First-principles data

wurtzite BP [P6<sub>3</sub>mc], negative charge carriers (e⁻); r2SCAN+SOC; max. power factor/τ (Seebeck magnitude ≥ 100 μV/K, T = 300 K) 7.1 ×10¹⁰ W/(m K² s); max. power factor/τ (Seebeck magnitude ≥ 100 μV/K, T = 600 K) 60 ×10¹⁰ W/(m K² s)
F-43m ZnSe(100) on I-42m Cu2CdGeSe4(001); r2SCAN+rVV10; separation work 0.999 J m⁻²; shortest distance across the interface 2.38 Å; interface dipole 0.627 eV
Be incorporated on Ga or In sites at the In<sub>0.5</sub>Ga<sub>0.5</sub>P/GaAs(001) heterojunction interface, 0.78 x 10^14 cm^-2; r2SCAN; interfacial segregation energy relative to bulk GaAs -0.02 eV; interfacial segregation energy relative to bulk In<sub>0.5</sub>Ga<sub>0.5</sub>P -0.19 eV
monoclinic Ba<sub>4</sub>Sr<sub>2</sub>La<sub>2</sub>Co<sub>4</sub>O<sub>15</sub> [Cc]; r2SCAN+U shifted to the HSE06 gap; zero-frequency electronic refractive index 2.04; optical permittivity ε<sub>opt</sub> 4.17; refractive index at 589 nm 2.12; optical anisotropy Δn in the long-wavelength limit 0.049; birefringence Δn at 589 nm 0.061; Abbe number 17